Calculated properties

- Ho3CeS6 (P21/m): DFT-HSE06 (remark: 4f levels left out) theoretical electronic band gap 1.77 eV
- Pd2MgCa2 (Immm): DFT-r2SCAN max. phonon frequency 291 cm^-1, average phonon frequency 144 cm^-1, first-moment Debye temperature 277 K, largest gap in the phonon spectrum 20 cm^-1, zero-point energy 26.8 meV/atom, specific heat capacity at constant volume cV (T = 298 K) 0.375 kJ/(kg K)
- KNaThF6 (P-3): DFT-r2SCAN conduction-band effective mass 11.00 m_0
- HfCuGe2 (P4/nmm): DFT-r2SCAN plasma frequency along the a axis 5.4 eV, plasma energy along the c axis 3.8 eV
- Cu(111)/Ga2O3(010) (β-gallia structure): r²SCAN+rVV10 (remark: this method failed a lab check: a work of adhesion's change between two substrates) work of separation 1.65 J/m², effective work of adhesion min(W_sep, 2γ_metal) 1.65 J/m², wetting angle θ 96 degrees
- Pt3Co13 (P-6m2), Be in an interstitial position (Be_i): DFT-r2SCAN Be binding energy (one added atom) -1.01 eV, excess volume of the cell with one added Be atom over the pristine cell 9.7 Å3, total magnetic moment of the cell with one extra Be atom relative to the pristine cell -0.58 μB
- MoBi3O7 (C2): DFT-HSE06 maximum magnitude of the atomic-sphere moment μ(Mo) 0.45 μB
- α-Tl(10-10) deposited on monoclinic ZrSe3(001): r²SCAN+rVV10 (remark: this method failed a lab check: work of separation) work of separation 0.688 J/m²
- Ga6Ni2Co (P-3m1): DFT-r2SCAN 3d orbital population per Co atom (occupied states) 8.0, occupied Co 3d band center relative to the Fermi level -1.48 eV, 3d orbital population per Ni atom (occupied states) 8.9, occupied Ni 3d band center relative to the Fermi level -2.16 eV, 4s orbital population per Ga atom (occupied states) 1.1, occupied Ga 4s band center relative to the Fermi level -6.61 eV
- La5Nb2O12 (C2/m): DFT-r2SCAN bulk modulus B0 141 GPa
- Ge3Te2Se (P-3m1): r²SCAN+rVV10 mean Bader effective charge QB of Ge 0.51 e, mean Bader effective charge QB of Te -0.43 e, mean Bader effective charge QB of Se -0.69 e
- La18Co28In3 (I4/mmm): DFT-r2SCAN E_form -0.10 eV atom⁻¹
- (100)-oriented MgRb2Cl2Br2 surface (I4/mmm), 12.5 Å film: vdW-DF-cx (remark: doubtful: it includes the strain energy of another functional's geometry) γ_surf 0.36 J/m²
- triclinic CeP5O14: r²SCAN+U 2p orbital population per O atom (occupied states) 4.6, centroid of the occupied O 2p PDOS (E_VBM = 0) -5.56 eV
- Pu2YRb3O9 (P3m1): DFT-r2SCAN conduction-band effective mass parallel to the ab plane 17 m_0, me*[001] 11 m_0
- In2SSe2 (Cc): DFT (LDA) atomic volume 26.9 Å3/atom
- IrBa2O5 (Pnma): DFT-r2SCAN single-axis rms displacement u_rms (Ba, 298 K) 0.090 Å, single-axis rms displacement u_rms (Ir, 298 K) 0.063 Å, single-axis rms displacement u_rms (O, 298 K) 0.102 Å
- Os(0001)/LiGaO2(010) (β-NaFeO2 structure): r²SCAN+rVV10 (remark: this method failed a lab check: a work of adhesion's change between two substrates) work of separation 1.57 J/m², effective work of adhesion min(W_sep, 2γ_metal) 1.57 J/m², wetting angle θ 125 degrees
- Tc2CrO2F7 (C2/c): r²SCAN+U E_form -2.47 eV atom⁻¹
- Rh2AcO6 (P-31m): DFT-r2SCAN conduction-band effective mass 13.00 m_0
- IrFe7 (Im-3m): r²SCAN+SOC Ir orbital moment for magnetization along the a axis 0.035 μB
- Sb2OSeS (C2/m), (100) surface: r²SCAN+rVV10 VBM depth below vacuum 5.32 eV
- disodium rhodizonate (NaC3O3): DFT-r2SCAN me*[001] 1.8 m_0, a-axis electron effective mass 2.4 m_0, me* along b 3.4 m_0
- (100)-oriented Sc6BiS3 surface (P21/m), Bi-terminated, with Sc beneath: DFT-r2SCAN mean tensile surface stress (τ11 + τ22)/2 0.8 N/m